compound, symmetry, functional, remark, total magnetic moment [μB per formula unit]
Bi2HfNi, #156, LDA, -, 0.00
C3Si3Sn2Ti2, #160, rev-vdW-DF2, another spin order may be lower, 0.75